{"compound": "cubic Ga4As3N", "space_group": "P-43m", "method": "r2SCAN", "bulk modulus B0 [GPa]": 88}